With r2SCAN, we obtain for Mg3N2 (space group P63/mmc) (at 300 K) a lattice thermal conductivity of 12 W/(m K), an isotopically pure lattice thermal conductivity of 12 W/(m K), a lattice thermal conductivity in 100 nm grains of 8.2 W/(m K), a lattice thermal diffusivity of 4.7 mm²/s, an isochoric heat capacity of 2.47 MJ/(m³ K) and a heat capacity weighted anharmonic linewidth percent of frequency of 2.4.

With PBEsol, we obtain for AuCuIn2Pb4 (space group P3m1) (at the lattice parameters of AuCuIn2Sn4) a theoretical band gap of 0.00 eV.

Calculations on P on S's site in BaCu4S3 (space group Cmcm) (site 4c at 0 0.94 0.25, in the growth that favours it most) with r2SCAN with HSE06 band edges (remark: The perfect crystal gains by a distortion that a defect or a carrier set off in another calculation, so it is probably unstable at 0 K, and these numbers are for the undistorted form) yield a formation energy with Fermi level in mid gap of 0.72 eV.

With r2SCAN+U+rVV10, we obtain for CuClF (space group Pmmn) a quadrupole coupling size (Cl) of 28.0 MHz, a highest NQR line (Cl) of 14.2 MHz, a field gradient Vzz (F) of 4.09 ×10²¹ V/m² and a field gradient's asymmetry (F) of 0.43.

With r2SCAN with HSE06 band edges, we obtain for the MoNi3–N-terminated diamond(001) interface (remark: this method failed its lab check) an electron barrier of 2.81 eV and a hole barrier of 2.48 eV.

Calculations on Na3In3CrBr8 (space group C2/m) with r2SCAN+U+rVV10 yield a hole mass (at 6° from a) of 3.4 m_e, a hole mass (along b) of 9.7 m_e and a hole mass (at 6° from the normal to the ab plane) of 12 m_e.

With r2SCAN, we obtain for Y5Rh2Cu (space group I4/mcm) a colour CIELAB (L*) of 78, a colour CIELAB (a*) of 1, a colour CIELAB (b*) of 3 and a colour CIELAB (C*) of 3.

Calculations on LaCoIn (space group C2/m) with r2SCAN yield a mean spins with what they induce (Co) of 0.51 μB.

Calculations on Rb3Cu2NiBr8 (space group P21/m) with HSE06 yield a theoretical gap of one spin of 2.55 eV.

With r2SCAN, we obtain for KGaO2 (space group P63/mmc) a lowest optical phonon at the zone centre (negative if imaginary) of 68.88 cm⁻¹, a mean electronic relative permittivity of 3.484, a long-wavelength refractive index (mean over directions) of 1.867 and a birefringence (extraordinary less ordinary index) of -0.098.

With PBEsol, we obtain for CsTlTiF6 (space group P312) (remark: doubtful) a hole mass (harmonic mean over directions) of 4.957 m_e.

Calculations on Rb3Na2NpO6 (space group C2/m) with r2SCAN yield an electrons per atom (filled shells, Rb 4p) of 5.9, a band centre from the valence band top (filled shells, Rb 4p) of -9.95 eV, an electrons per atom (filled shells, Np 6d) of 1.8, a band centre from the valence band top (filled shells, Np 6d) of -2.65 eV, an electrons per atom (filled shells, Np 5f) of 3.5 and a band centre from the valence band top (filled shells, Np 5f) of -1.60 eV.

With r2SCAN+rVV10, we obtain for BaCa3Pt (space group I4mm) a plasma frequency of 1.15 eV, a rms Fermi velocity of 2.20 ×10⁵ m/s, a resistivity times mean free path of 91.7 ×10⁻¹⁶ Ω m², a lowest plasma frequency of 1.13 eV, a highest plasma frequency of 1.18 eV and a resistivity times mean free path along best axis of 89.3 ×10⁻¹⁶ Ω m².

Calculations on a random alloy of Al1.875Lu0.125O3 (space group R-3c) with r2SCAN yield a mean nearest neighbour distances (Al–O) of 1.92 Å and a mean nearest neighbour distances (Lu–O) of 2.16 Å.

With r2SCAN, we obtain for FrPb(CO3)F (space group P-6m2) a hole mass (in the ab plane) of 1.2 m_e and a hole mass (along c) of 0.64 m_e.

Calculations on RbCu(SO4)2 (space group P-1) with r2SCAN yield a volume of 14.2 Å³/atom.

With r2SCAN, we obtain for LaRhGa (space group P-62m) a shear modulus of 22.2 GPa, a Young's modulus of 61.8 GPa, a Poisson ratio of 0.39, a density of 8.32 g/cm³, a hydrostatic bulk modulus of 88.6 GPa and a universal anisotropy index of 1.5.

Calculations on Y4Au2In5 (space group P2/m) with r2SCAN yield a width of hyperbolic range of 0.00 eV and a mean interband ε2 from 800 to 2500 nm of 36.

Calculations on CaRhSn2 (space group Cmcm) with PBEsol+SOC yield a plasma energy of 4.0 eV, a root mean square Fermi speed of 0.60 ×10⁶ m/s, a states of both spins at Fermi level of 0.38 per eV per atom, an electron phonon coupling lambda of 0.28, a transport electron phonon coupling of 0.28 and a phonon energy below which half of the transport coupling lies of 13 meV.

Calculations on Fe2CrTi2O8 (space group Pc) with r2SCAN+U (remark: the magnetic order is undecided) yield a largest atomic moment of 3.92 μB, a magnetisation of 0.26 T and a lead of parallel spins over the best other order of -64 meV per magnetic atom.

With r2SCAN, we obtain for Zr4CuInN2 (space group P-6m2) a wavelength (dip in reflectance) of 560 nm and a reflectance (dip in reflectance) of 47 %.

Calculations on LiHfPdGa (space group F-43m) with PBEsol yield a volume of 15.2 Å³/atom.

With r2SCAN, we obtain for CaZnSi2N4 (space group I-4) a rms displacement at 298 K (N, c) of 0.079 Å and a rms displacement at 298 K (N, perpendicular to c) of 0.067 Å.

With r2SCAN, we obtain for Y6CSe2S3 (space group C2/m) a daylight through a 10 nm film of 75 %, a width of hyperbolic range of 0.13 eV and a mean interband ε2 from 800 to 2500 nm of 21.

With MACE-MPA-0 (machine-learned potential), we obtain for In4Al2N3As3 (space group P3m1) an elastic constant C44 of 29.55 GPa, a Poisson's ratio (Hill average) of 0.354, a Vickers hardness (empirical estimate) of 4.060 GPa, a longitudinal speed of sound in a polycrystal of 4.691 km/s, a transverse speed of sound in a polycrystal of 2.230 km/s and an elastic Debye temperature of 275.3 K.

With r2SCAN, we obtain for Y2NiRh3 (space group R-3m) a formation energy of -0.69 eV/atom.

With HSE06, we obtain for a Nb dopant on a Ta site (NbTa) (8-fold site) in Ta3Ru4Al (space group R-3m) (1 out of 12) a density of states within about 0.4 eV of the Fermi level of 0.540 states/eV per atom.

Calculations on CsCmTe2 (space group R-3m) with r2SCAN+rVV10 yield a theoretical band gap with spin-orbit coupling of 1.38 eV.

With r2SCAN+U, we obtain for Ba2PaWO6 (space group Fm-3m) an energy above hull of 78 meV/atom and a density of 8.31 g/cm³.

Calculations on amorphous Si63Ba37 oxide with r2SCAN+rVV10 (remark: a learned potential made the glass) yield a mean Born charge (Ba) of 2.62 e, a mean Born charge (O) of -1.79 e and a mean Born charge (Si) of 3.09 e.

With r2SCAN, we obtain for the (100) facet of FeAsO4 (space group Pmn21) (5.8 Å thick film) (remark: not the ground state) a surface ionization energy of 7.52 eV.

With r2SCAN, we obtain for K6Mg2O5 (space group C2/m) an energy above hull of 86 meV/atom, a cohesive energy of 3.40 eV/atom and a density of 2.30 g/cm³.